Computed values

compound; symmetry; system; method; remark; result
La5Ni2In; I4/mcm, No. 140; -; r2SCAN; -; "EFG Vzz (Ni) -4.43 ×10²¹ V/m²; asymmetry parameter of the electric field gradient at Ni 0.12; magnitude of CQ(Ni) 17.3 MHz; max. NQR freq. (Ni) 8.69 MHz; EFG Vzz (In) -4.48 ×10²¹ V/m²; asymmetry parameter of the electric field gradient at In 0.00"
(010)-oriented PtNi3Si4 surface; P21/m, No. 11; 3.4 Å thick film; r2SCAN+rVV10; -; density of states N(E) averaged over approximately EF ± 0.2 eV 0.426 states/eV per atom
Ba5Au4; P21/c, No. 14; -; r2SCAN; -; "occupation n_5p per Ba atom 6.0; normalized first moment of the occupied Ba 5p projected density of states about EF -14.49 eV; occupation n_5d per Au atom 9.8; normalized first moment of the occupied Au 5d projected density of states about EF -4.67 eV"
TiCu2; Cmcm, No. 63; -; PBEsol; -; density of states N(E) averaged over approximately EF ± 0.2 eV 0.541 states/eV per atom
Nb3Mn2Ga3; Immm, No. 71; -; r2SCAN; -; net spin moment 0.00 Bohr magnetons per atom
pirquitasite (Ag2ZnSnS4); I-4, No. 82; Zn monovacancy (V_Zn), at the chemical potential limit most favorable to the defect; r2SCAN with HSE06 band edges; -; "formation energy E_f of the defect with charge +2 for a Fermi level at the top of the valence band 1.63 eV; formation energy E_f of the defect with charge 0 for a Fermi level at the top of the valence band 1.58 eV; formation energy E_f of the defect with charge -2 for a Fermi level at the top of the valence band 2.99 eV"
Y3RhPt2Zn3; P-62m, No. 189; -; r2SCAN; -; "intraband plasma frequency 3.56 eV; Fermi-surface rms average of vF 4.00 ×10⁵ m/s; resistivity–mean free path product (ρλ) 17.1 ×10⁻¹⁶ Ω m²; minimum plasma frequency 3.24 eV; largest principal plasma frequency 4.13 eV; resistivity × MFP along the best axis 11.4 ×10⁻¹⁶ Ω m²"
GdPd3; Pm-3m; -; r2SCAN; -; DOS(EF) 0.27 per eV per atom
R-3 ZnGeO3(0001) on P3121 AlAsO4(0001); -; -; r2SCAN+rVV10; -; "W_sep 1.27 J m⁻²; smallest cross-interface atomic separation 1.77 Å; interface dipole -1.31 eV"
Ba8GaN2; C2/m; -; r2SCAN+rVV10; -; "occupation n_5p per Ba atom 6.0; normalized first moment of the occupied Ba 5p projected density of states about EF -14.12 eV; occupation n_4s per Ga atom 1.8; normalized first moment of the occupied Ga 4s projected density of states about EF -5.47 eV; occupation n_4p per Ga atom 3.0; normalized first moment of the occupied Ga 4p projected density of states about EF -0.70 eV"
Pd contact to GaSb(100); -; -; r2SCAN; -; interface energy -1.85 J m⁻²
TiVFe; Cmcm; -; r2SCAN; -; largest local spin moment inside an integration sphere 1.59 Bohr magnetons
Ag2Nb2SeS5; Cm; -; WC; doubtful: it includes the strain energy of another functional's geometry; formation energy -0.76 eV atom⁻¹
HfNi/amorphous HfO2; -; -; r2SCAN; "a learned potential made the glass; this method failed a lab check: effective work function on HfO₂"; effective gate work function φm,eff 3.49 eV
Na2CeTiSe4; P2/m; -; r2SCAN; -; largest local spin moment inside an integration sphere 0.99 Bohr magnetons
Y4Sn3; I-43d, No. 220; -; r2SCAN; -; atomic volume 28.7 Å³ per atom